{"formula": "MgCd₅S₆", "sg": "Cm", "xc": "r²SCAN", "unit cell volume (24 atoms) [Å³]": 597.7}
{"formula": "Y₂TaIr₄Ga₃", "sg": "P4̄m2", "xc": "r²SCAN", "unit cell volume [Å³]": 184.3, "number of formula units Z": 1}
{"formula": "Rb2AgYF6", "sg": "Fm-3m", "xc": "DFT-LDA", "unit cell volume (Z = 4) [Å³]": 699.3, "volume per atom [Å³]": 17.48}
{"formula": "ZrNi5B2", "sg": "C2/m", "xc": "r²SCAN", "unit cell volume [Å³]": 168.6, "number of atoms in the cell": 16}